Calculations on PbGeBr2Cl2 (space group P1) with a learned potential, harmonic, on a structure that the potential relaxed and DFT didn't yield a minimum optical mode frequency at Γ from a machine-learning force field (MLFF, imaginary modes negative) of 43 cm⁻¹, a highest zone-centre mode wavenumber from an ML force field neglecting LO/TO splitting of 258 cm⁻¹, a lowest cell-doubling zone-boundary phonon frequency (MLIP, imaginary modes shown as negative) of 20 cm⁻¹, a wavenumber of the largest imaginary mode from a machine-learned force field (written as negative, 0 if absent) of 0 cm⁻¹, a MLIP maximum phonon frequency of 289 cm⁻¹ and an average vibrational frequency calculated with a machine-learned force field of 110 cm⁻¹.

Calculations on NBrO2F6 (space group C2/m) with a learned potential, harmonic, on a structure that the potential relaxed and DFT didn't yield a minimum optical mode frequency at Γ from a machine-learning force field (MLFF, imaginary modes negative) of 41 cm⁻¹, a highest zone-centre mode wavenumber from an ML force field neglecting LO/TO splitting of 2437 cm⁻¹, a lowest cell-doubling zone-boundary phonon frequency (MLIP, imaginary modes shown as negative) of 31 cm⁻¹, a wavenumber of the largest imaginary mode from a machine-learned force field (written as negative, 0 if absent) of 0 cm⁻¹, a MLIP maximum phonon frequency of 2448 cm⁻¹ and an average vibrational frequency calculated with a machine-learned force field of 366 cm⁻¹.

Calculations on PtBeZn (space group Cmcm) (element: Be) with a learned potential, harmonic, on a structure that the potential relaxed and DFT didn't yield a minimum optical mode frequency at Γ from a machine-learning force field (MLFF, imaginary modes negative) of 69 cm⁻¹, a highest zone-centre mode wavenumber from an ML force field neglecting LO/TO splitting of 633 cm⁻¹, a lowest cell-doubling zone-boundary phonon frequency (MLIP, imaginary modes shown as negative) of -27 cm⁻¹, a wavenumber of the largest imaginary mode from a machine-learned force field (written as negative, 0 if absent) of -27 cm⁻¹ and a MLIP maximum phonon frequency of 649 cm⁻¹.

Calculations on LiBH4 (space group P4_2/nmc) with a learned potential, harmonic, on a structure that the potential relaxed and DFT didn't yield a minimum optical mode frequency at Γ from a machine-learning force field (MLFF, imaginary modes negative) of -189 cm⁻¹, a highest zone-centre mode wavenumber from an ML force field neglecting LO/TO splitting of 2485 cm⁻¹, a lowest cell-doubling zone-boundary phonon frequency (MLIP, imaginary modes shown as negative) of -198 cm⁻¹, a wavenumber of the largest imaginary mode from a machine-learned force field (written as negative, 0 if absent) of -198 cm⁻¹ and a MLIP maximum phonon frequency of 2491 cm⁻¹.

With a learned potential, harmonic, on a structure that the potential relaxed and DFT didn't, we obtain for Pt4SiH2 (space group I4/mmm) (element: H) a minimum optical mode frequency at Γ from a machine-learning force field (MLFF, imaginary modes negative) of 73 cm⁻¹, a highest zone-centre mode wavenumber from an ML force field neglecting LO/TO splitting of 702 cm⁻¹, a lowest cell-doubling zone-boundary phonon frequency (MLIP, imaginary modes shown as negative) of 13 cm⁻¹, a wavenumber of the largest imaginary mode from a machine-learned force field (written as negative, 0 if absent) of 0 cm⁻¹, a MLIP maximum phonon frequency of 709 cm⁻¹ and an average vibrational frequency calculated with a machine-learned force field of 273 cm⁻¹.

Calculations on NaLiSO4 (space group Cmcm) with a learned potential, harmonic, on a structure that the potential relaxed and DFT didn't yield a minimum optical mode frequency at Γ from a machine-learning force field (MLFF, imaginary modes negative) of -100 cm⁻¹, a highest zone-centre mode wavenumber from an ML force field neglecting LO/TO splitting of 1227 cm⁻¹, a lowest cell-doubling zone-boundary phonon frequency (MLIP, imaginary modes shown as negative) of -101 cm⁻¹, a wavenumber of the largest imaginary mode from a machine-learned force field (written as negative, 0 if absent) of -101 cm⁻¹ and a MLIP maximum phonon frequency of 1264 cm⁻¹.

With PET-OMat, harmonic (on a structure that the potential relaxed and DFT didn't), we obtain for Cs2CoO3 (space group C2/m) a minimum optical mode frequency at Γ from a machine-learning force field (MLFF, imaginary modes negative) of 19 cm⁻¹, a highest zone-centre mode wavenumber from an ML force field neglecting LO/TO splitting of 656 cm⁻¹, a lowest cell-doubling zone-boundary phonon frequency (MLIP, imaginary modes shown as negative) of 12 cm⁻¹, a wavenumber of the largest imaginary mode from a machine-learned force field (written as negative, 0 if absent) of 0 cm⁻¹, a MLIP maximum phonon frequency of 684 cm⁻¹ and an average vibrational frequency calculated with a machine-learned force field of 214 cm⁻¹.

Calculations on YSn3Br9 (space group R-3) with a learned potential, harmonic, on a structure that the potential relaxed and DFT didn't yield a minimum optical mode frequency at Γ from a machine-learning force field (MLFF, imaginary modes negative) of 15 cm⁻¹, a highest zone-centre mode wavenumber from an ML force field neglecting LO/TO splitting of 204 cm⁻¹, a lowest cell-doubling zone-boundary phonon frequency (MLIP, imaginary modes shown as negative) of -14 cm⁻¹, a wavenumber of the largest imaginary mode from a machine-learned force field (written as negative, 0 if absent) of -14 cm⁻¹ and a MLIP maximum phonon frequency of 236 cm⁻¹.

Calculations on LiMgIn (space group Pnma) with a learned potential, harmonic, on a structure that the potential relaxed and DFT didn't yield a minimum optical mode frequency at Γ from a machine-learning force field (MLFF, imaginary modes negative) of 61 cm⁻¹, a highest zone-centre mode wavenumber from an ML force field neglecting LO/TO splitting of 327 cm⁻¹, a lowest cell-doubling zone-boundary phonon frequency (MLIP, imaginary modes shown as negative) of 36 cm⁻¹, a wavenumber of the largest imaginary mode from a machine-learned force field (written as negative, 0 if absent) of 0 cm⁻¹, a MLIP maximum phonon frequency of 328 cm⁻¹ and an average vibrational frequency calculated with a machine-learned force field of 182 cm⁻¹.

Calculations on MgZnNF (space group Pmc2_1) (element: Zn) with PET-OMAD, harmonic (on a structure that the potential relaxed and DFT didn't) yield a minimum optical mode frequency at Γ from a machine-learning force field (MLFF, imaginary modes negative) of 85 cm⁻¹, a highest zone-centre mode wavenumber from an ML force field neglecting LO/TO splitting of 763 cm⁻¹, a lowest cell-doubling zone-boundary phonon frequency (MLIP, imaginary modes shown as negative) of 39 cm⁻¹, a wavenumber of the largest imaginary mode from a machine-learned force field (written as negative, 0 if absent) of 0 cm⁻¹, a MLIP maximum phonon frequency of 786 cm⁻¹ and an average vibrational frequency calculated with a machine-learned force field of 330 cm⁻¹.

Calculations on K2BaO4 (space group I-42d) with PET-MAD, harmonic (on a structure that the potential relaxed and DFT didn't) yield a minimum optical mode frequency at Γ from a machine-learning force field (MLFF, imaginary modes negative) of 44 cm⁻¹, a highest zone-centre mode wavenumber from an ML force field neglecting LO/TO splitting of 889 cm⁻¹, a lowest cell-doubling zone-boundary phonon frequency (MLIP, imaginary modes shown as negative) of -51 cm⁻¹, a wavenumber of the largest imaginary mode from a machine-learned force field (written as negative, 0 if absent) of -51 cm⁻¹ and a MLIP maximum phonon frequency of 889 cm⁻¹.

With a learned potential, harmonic, on a structure that the potential relaxed and DFT didn't, we obtain for CsNb2O5H (space group I4_1md) a minimum optical mode frequency at Γ from a machine-learning force field (MLFF, imaginary modes negative) of 42 cm⁻¹, a highest zone-centre mode wavenumber from an ML force field neglecting LO/TO splitting of 1465 cm⁻¹, a lowest cell-doubling zone-boundary phonon frequency (MLIP, imaginary modes shown as negative) of 34 cm⁻¹, a wavenumber of the largest imaginary mode from a machine-learned force field (written as negative, 0 if absent) of 0 cm⁻¹, a MLIP maximum phonon frequency of 1545 cm⁻¹ and an average vibrational frequency calculated with a machine-learned force field of 415 cm⁻¹.

With a learned potential, harmonic, on a structure that the potential relaxed and DFT didn't, we obtain for YBiF6 (space group Amm2) a minimum optical mode frequency at Γ from a machine-learning force field (MLFF, imaginary modes negative) of 51 cm⁻¹, a highest zone-centre mode wavenumber from an ML force field neglecting LO/TO splitting of 466 cm⁻¹, a lowest cell-doubling zone-boundary phonon frequency (MLIP, imaginary modes shown as negative) of 32 cm⁻¹, a wavenumber of the largest imaginary mode from a machine-learned force field (written as negative, 0 if absent) of 0 cm⁻¹, a MLIP maximum phonon frequency of 489 cm⁻¹ and an average vibrational frequency calculated with a machine-learned force field of 251 cm⁻¹.

With a learned potential, harmonic, on a structure that the potential relaxed and DFT didn't, we obtain for LaRh4H6 (space group P-6m2) a minimum optical mode frequency at Γ from a machine-learning force field (MLFF, imaginary modes negative) of -594 cm⁻¹, a highest zone-centre mode wavenumber from an ML force field neglecting LO/TO splitting of 1303 cm⁻¹, a lowest cell-doubling zone-boundary phonon frequency (MLIP, imaginary modes shown as negative) of -763 cm⁻¹, a wavenumber of the largest imaginary mode from a machine-learned force field (written as negative, 0 if absent) of -763 cm⁻¹ and a MLIP maximum phonon frequency of 1303 cm⁻¹.